Compound; Space group; Method; Remark; Result
calcite-type GaBO3; R-3c; HSE06; -; computed band gap 6.26 eV
NbTi₂C₂; C2/c; r2SCAN; -; "unscreened plasma energy of free electrons 3.81 eV; least unscreened plasma energy over polarisations 3.12 eV; lowest plasmon 17.98 eV; sunlight absorbed by an opaque piece 48 %; daylight through a 10 nm film 28 %; width of hyperbolic range 0.00 eV"
MgCa₃Ge₆; Pm; r2SCAN; -; volume 26.5 Å³/atom
VAlO₄; P2/c; r2SCAN; without LO-TO splitting; top optical phonon 857 cm-1